## Ge2Si in #225
PET-OMat-S (machine-learned potential) results
unit cell volume (Z = 4): 233.4 Å³

## Al4As2PSb in #82
HISS+SOC results
unit-cell volume: 375.5 Å³
number of formula units Z: 2

## Ta2Rh3 in #43
PET-OMat-S (machine-learned potential) results
unit-cell volume (40 atoms): 628.9 Å³

## CaCdO2 in #123
MACE-MPA-0 (machine-learned potential) results
conventional cell volume: 58.53 Å³
number of atoms in the cell: 4